Bi2(SO4)3 (P21/c) by r2SCAN + spin-orbit coupling => valence spin splitting 0.00 meV, valence spin splitting coefficient α 0.00 eV Å, conduction spin splitting 0.00 meV, conduction spin splitting coefficient α 0.00 eV Å